Simulation summary

r2SCAN meta-GGA gives ordered Zr0.25Ti0.75N in Cmmm a resistivity rise at 300 K of 0.42 % per K, a resistivity at 77 K of 1.9 μΩ cm, a resistivity of 8nm wire along best of three axes at 300 K of 25 μΩ cm, a current weighted mean free path at 300 K of 3.4 nm, a Drude lifetime at 300 K of 4.5 fs and an electronic thermal conductivity by Wiedemann Franz at 300 K of 35 W/(m K).